{"compound": "ZrWMoO₇", "space_group": "P-1, no. 2", "method": "r2SCAN+rVV10", "volume of the conventional unit cell (Z = 4) [Å³]": 474.8}
{"compound": "Cd₂TeSO₈", "space_group": "P-4m2, no. 115", "method": "PET-OMAD-S+D3(BJ) (machine-learned potential)", "volume of the conventional unit cell (Z = 1) [Å³]": 326.7}
{"compound": "Ba₃In₂O₃Te₃", "space_group": "Imm2, no. 44", "method": "DFT (PBEsol)", "volume of the conventional unit cell (Z = 2) [Å³]": 622.5}
{"compound": "CsNaHgS₂", "space_group": "I-4m2, no. 119", "method": "SevenNet-0 (machine-learned potential)", "volume of the conventional unit cell (10 atoms) [Å³]": 290.3}
{"compound": "TlBiO2", "space_group": "P2/c", "method": "r2SCAN+rVV10", "volume of the conventional unit cell [Å³]": 159.5, "number of atoms in the cell": 8, "volume per atom [Å³]": 19.94}
{"compound": "Ni₆PtSi", "space_group": "Fm-3m, no. 225", "method": "r2SCAN meta-GGA", "volume of the conventional unit cell [Å³]": 359.4, "number of atoms in the cell": 32}
{"compound": "AgFeF₅", "space_group": "C2/c, no. 15", "method": "r2SCAN+U", "volume of the conventional unit cell (Z = 4) [Å³]": 396.2}
{"compound": "Y4Ge7", "space_group": "C2221", "method": "r2SCAN meta-GGA", "volume of the conventional unit cell [Å³]": 939.8, "number of formula units Z": 4}
{"compound": "Ti₃Ge", "space_group": "I4/mmm, no. 139", "method": "BEEF-vdW", "volume of the conventional unit cell (8 atoms) [Å³]": 129.7}
{"compound": "Zr₂Al", "space_group": "I4/mcm, no. 140", "method": "PET-OMat-S (machine-learned potential)", "volume of the conventional unit cell [Å³]": 252.2, "number of atoms in the cell": 12, "volume per atom [Å³]": 21.02}
{"compound": "Ge₃SSeTe", "space_group": "Cm, no. 8", "method": "PET-OMat-S (machine-learned potential)", "volume of the conventional unit cell (Z = 2) [Å³]": 296.1}
{"compound": "La3Pt2Ge2", "space_group": "Immm", "method": "HSE06 hybrid DFT", "volume of the conventional unit cell [Å³]": 355.7, "number of atoms in the cell": 14}
{"compound": "KHBr₂", "space_group": "I4/mcm, no. 140", "method": "HSE12s", "volume of the conventional unit cell [Å³]": 456.1, "number of atoms in the cell": 16}
{"compound": "Nb₂NiRh", "space_group": "I4/mmm, no. 139", "method": "r2SCAN meta-GGA", "volume of the conventional unit cell [Å³]": 118.8, "number of formula units Z": 2}
{"compound": "Pb₂TiSnO₆", "space_group": "I4/mmm, no. 139", "method": "optB88-vdW", "volume of the conventional unit cell (20 atoms) [Å³]": 267.8}
{"compound": "Co3InN", "space_group": "Pm-3m", "method": "MACE-MPA-0 (machine-learned potential)", "volume of the conventional unit cell (5 atoms) [Å³]": 56.50}
{"compound": "K₃WF₈", "space_group": "Cmc2₁, no. 36", "method": "r2SCAN+U", "volume of the conventional unit cell (48 atoms) [Å³]": 732.5}
{"compound": "Pt₂Co₂GeSi₃", "space_group": "Pm, no. 6", "method": "PET-OMAD-S (machine-learned potential)", "volume of the conventional unit cell [Å³]": 106.8, "number of formula units Z": 1, "volume per atom [Å³]": 13.35}
{"compound": "CdNiF₅", "space_group": "P-1, no. 2", "method": "r2SCAN+U", "volume of the conventional unit cell [Å³]": 355.6, "number of atoms in the cell": 28, "volume per atom [Å³]": 12.70}
{"compound": "Ti3Ru2Rh", "space_group": "P4/mmm", "method": "SOGGA", "volume of the conventional unit cell (6 atoms) [Å³]": 84.71, "volume per atom [Å³]": 14.12}
{"compound": "wurtzite AlN", "space_group": "P6₃mc, no. 186", "method": "PET-OMAD-S (machine-learned potential)", "volume of the conventional unit cell (Z = 2) [Å³]": 41.86}
{"compound": "YAu3O6", "space_group": "C2/m", "method": "r2SCAN meta-GGA", "volume of the conventional unit cell (20 atoms) [Å³]": 282.0, "volume per atom [Å³]": 14.10}
{"compound": "LiMnNbO₄", "space_group": "Imma, no. 74", "method": "revPBE", "remark": "not the ground state; doubtful", "volume of the conventional unit cell [Å³]": 352.3, "number of atoms in the cell": 28, "volume per atom [Å³]": 12.58}
{"compound": "AgAu₃", "space_group": "P-3m1, no. 164", "method": "AM05", "volume of the conventional unit cell (4 atoms) [Å³]": 67.60, "volume per atom [Å³]": 16.90}
{"compound": "Au₃CuGa₂", "space_group": "Pmmn, no. 59", "method": "DFT (PBEsol)", "volume of the conventional unit cell (Z = 2) [Å³]": 192.3, "volume per atom [Å³]": 16.02}
{"compound": "InGa₂AlSb₄", "space_group": "Pmm2, no. 25", "method": "r2SCAN meta-GGA", "volume of the conventional unit cell [Å³]": 244.1, "number of formula units Z": 1}
{"compound": "Au₂Ag₂SnBi", "space_group": "I4mm, no. 107", "method": "r2SCAN meta-GGA", "volume of the conventional unit cell (12 atoms) [Å³]": 255.1}
{"compound": "Ba₂YZrO₆", "space_group": "C2/m, no. 12", "method": "r2SCAN meta-GGA", "volume of the conventional unit cell (20 atoms) [Å³]": 318.0}
{"compound": "Na3As-type Na₃Sb", "method": "DFT (PBE)", "volume of the conventional unit cell (Z = 2) [Å³]": 239.9, "volume per atom [Å³]": 29.99}
{"compound": "MgTiTe₂", "space_group": "P6₃/mmc, no. 194", "method": "optB88-vdW", "volume of the conventional unit cell [Å³]": 196.6, "number of atoms in the cell": 8}
{"compound": "YSc₂Ga₂N₅", "space_group": "R3m, no. 160", "method": "DFT (PBEsol)", "volume of the conventional unit cell (hexagonal axes) [Å³]": 332.3, "number of formula units Z": 3}
{"compound": "Zr₂Ti₂CuAg", "space_group": "P4mm, no. 99", "method": "HSE06 hybrid DFT", "volume of the conventional unit cell (6 atoms) [Å³]": 109.9, "volume per atom [Å³]": 18.32}